Simulation summary

At the r2SCAN level, La6Co2Ag (Immm) shows a magnetic moment per atom of 0.00 Bohr magnetons per atom. According to HSE06, tetragonal Tl₄Fe₅Mn (P4/mmm) (remark: doubtful: the cell isn't fully relaxed) has a magnetic moment per atom of 2.05 Bohr magnetons per atom. At the r2SCAN level, tetragonal Cu₂CsF₄ (I4₁/a) shows a magnetic moment per atom of 0.14 Bohr magnetons per atom. According to HSE06+D3(BJ), trigonal V₃S₄Se₂ (P3m1) has a magnetic moment per atom of 0.33 Bohr magnetons per atom.